Computed values

[r²SCAN] ScAsS (space group Pnma): magnetic moment per formula unit = 0.00 μB
[r2SCAN+rVV10] Al₂HfS₄ (aluminum hafnium sulfide) (space group P3m1, #156): magnetic moment per formula unit = 0.00 μB
[r²SCAN] ThScRh₈B₈ (thorium scandium rhodium boride) (space group P4̄m2, #115): magnetic moment per formula unit = 0.00 μB
[WC] FeMnNiPt intermetallic (space group P4/mmm, #123) (remark: another spin order may be lower): magnetic moment per formula unit = 6.94 μB
[r²SCAN] LaCrFeP2 (space group I-4m2): magnetic moment per formula unit = 3.7 μB
[r2SCAN+U] PdVF6 (space group P-1): magnetic moment per formula unit = 0.00 μB
[AM05] BaCrSO (space group P2₁/m, #11): magnetic moment per formula unit = 0.00 μB
[r²SCAN] NaBaTaVO6 (space group P4/nmm): magnetic moment per formula unit = 0.00 μB
[r²SCAN] BaPd3Sb4 (space group Cmcm): magnetic moment per formula unit = 0.00 μB
[r²SCAN] InGa₃Bi₃As (indium gallium bismuth arsenide) (space group R3m, #160): magnetic moment per formula unit = 0.00 μB
[r²SCAN] HgSn2Ge4SiAs2 (space group I-4m2): magnetic moment per formula unit = 0.00 μB
[PBEsol] Na₂CoGeO₄ (space group Pmn2₁, #31) (remark: other calculations of this phase find no net moment): magnetic moment per formula unit = 3.00 μB
[r2SCAN+U+rVV10] Gd₂MoO₆ (gadolinium molybdenum oxide) (space group C2/c, #15) (remark: the magnetic order is undecided): magnetic moment per formula unit = 0.00 μB
[r2SCAN+rVV10] PdPt2Ni2 (space group Imm2) (remark: another spin order may be lower): magnetic moment per formula unit = 2.83 μB
[r2SCAN+U] FeRuCl₆ (iron ruthenium chloride) (space group P312, #149): magnetic moment per formula unit = 0.00 μB
[r²SCAN] LuPt4Al (space group I4/mmm): magnetic moment per formula unit = 0.00 μB
[r2SCAN+rVV10] SbS (space group C2/c, #15): magnetic moment per formula unit = 0.00 μB
[r2SCANh] polar orthorhombic HfO₂ (space group Pca2₁, #29): magnetic moment per formula unit = 0.00 μB
[PBEsol] Ti₆₃Bi intermetallic (space group Fmm2, #42): magnetic moment per formula unit = 0.00 μB
[r²SCAN] Be₇B₂Se₁₀ (space group C2, #5): magnetic moment per formula unit = 0.00 μB
[HSE06] Tl₂Cu₂SnS₄ (thallium copper tin sulfide) (space group Ibam, #72): magnetic moment per formula unit = 0.00 μB
[r²SCAN] Ti3InC2 (space group P63/mmc): magnetic moment per formula unit = 0.00 μB
[r2SCAN0] NaCaY2F9 (space group P63): magnetic moment per formula unit = 0.00 μB
[r²SCAN] Fe4Ni15Rh (space group P4/mmm): magnetic moment per formula unit = 24.57 μB